Calculated properties

Mn3ZnN [Pm-3m]
functional: PBE
net spin moment: 0.00 Bohr magnetons per atom

rutile nickel fluoride [No. 136]
functional: r²SCAN+U
max. atomic moment: 1.75 Bohr magnetons
μ_0M_s: 0.00 T
magnetic energy difference ΔE = E_other − EFM (lowest-energy other order): -20.2 meV per magnetic atom
expt.: ordered moment = 2 μB (tetragonal, for Ni, 23 K)

CuF6K2Mn [No. 225]
functional: MACE-MPA-0 (machine-learned potential)
V/N: 14.8 A^3/atom

Cl3Li [No. 12]
functional: r²SCAN+rVV10
V/N: 21.3 A^3/atom

strontium indate [No. 62]
functional: an optimally tuned hybrid with spin-orbit coupling
calculated bandgap: 4.05 eV
expt.: band gap = 3.6 eV (tunnel structure)

B3FO10Pb6 [No. 57]
functional: r2SCAN
V/N: 16.5 A^3/atom

GaHPbSn [No. 156]
functional: r2SCAN
V/N: 21.4 A^3/atom

CdNa2Te5Y2 [No. 156]
functional: HSE06
calculated bandgap: 1.81 eV